DFT results

r2SCAN meta-GGA run on Pt5GaSn (space group P4/mmm) finished: E above hull = 50 meV atom⁻¹, E_coh per atom = 5.35 eV atom⁻¹, Fermi-level density of states = 0.45 per eV per atom, band-structure Sommerfeld coefficient γ_band = 7.42 mJ/(mol K²), calculated density = 16.85 g/cm³, DFT+SOC formation energy = -0.379 eV atom⁻¹
r2SCAN meta-GGA run on HfRh3Al2 (space group P4/mmm) finished: E above hull = 55 meV atom⁻¹, E_coh per atom = 6.04 eV atom⁻¹, Fermi-level density of states = 0.34 per eV per atom, band-structure Sommerfeld coefficient γ_band = 4.86 mJ/(mol K²), calculated density = 10.32 g/cm³, DFT+SOC formation energy = -1.062 eV atom⁻¹